compound  symmetry  method  unit cell volume (Z = 1) [Å³]
δ-TiCu  P4/mmm  MACE-MPA-0 (machine-learned potential)  28.86